Computed values

| Formula | Symmetry | Method | Result |
|---|---|---|---|
| Cs2PbCdBr6 | P4/mmm | PBEsol | unit cell volume 368.3 Å³; number of atoms in the cell 10 |
| InN | - | PBE+D3 | unit cell volume 64.77 Å³; number of formula units Z 2 |
| TiSb2 | I4/mcm | r2SCAN | unit cell volume (Z = 4) 260.2 Å³ |
| TiWO5 | Amm2 | PET-OMat-S (machine-learned potential) | unit cell volume (Z = 2) 188.2 Å³; volume per atom 13.44 Å³ |
| Sc3Co2ZnC3 | Cccm | r2SCAN | unit cell volume (36 atoms) 481.3 Å³ |
| HfSH2 | R3m | PET-OMAD-S (machine-learned potential) | unit cell volume (hexagonal axes, Z = 3) 127.4 Å³; volume per atom 10.61 Å³ |
| BaSrS2 | R-3m | r2SCAN+rVV10 | unit cell volume (hexagonal axes, 12 atoms) 358.2 Å³ |
| Pt3TiC32S16F48 | P-1 | r2SCAN+D4 | unit cell volume 1437 Å³; number of atoms in the cell 100 |
| InAlWO6 | P-31c | PBEsol | unit cell volume (18 atoms) 197.6 Å³; volume per atom 10.98 Å³ |
| SiO2 | Pna2_1 | MACE-MPA-0 (machine-learned potential) | unit cell volume (Z = 4) 188.1 Å³ |
| Mn4Co3Al | Im-3m | r2SCAN | unit cell volume (16 atoms) 193.0 Å³ |
| MnFeO3(OH) | Pmn21 | r2SCAN+U | unit cell volume (14 atoms) 121.5 Å³ |
| HgPb3Se2Te2 | Cmmm | PBEsol | unit cell volume 474.6 Å³; number of atoms in the cell 16 |
| NbSnO4 | P2_13 | PBEsol | unit cell volume 346.7 Å³; number of atoms in the cell 24 |
| ZrSn2PtSe8 | C2/m | PET-OMAD-S (machine-learned potential) | unit cell volume 597.2 Å³; number of formula units Z 2 |
| TlLaGeSe4 | Pbca | r2SCAN+rVV10 | unit cell volume (Z = 8) 1573 Å³ |